* La$_4$GeBi (#15): DFT (r2SCAN) volume of the conventional unit cell (24 atoms) 785.8 Å³, volume per atom 32.74 Å³
* BaIr2Sb2 (I4/mmm): HISS volume of the unit cell (Z = 2) 244.6 Å³, volume per atom 24.46 Å³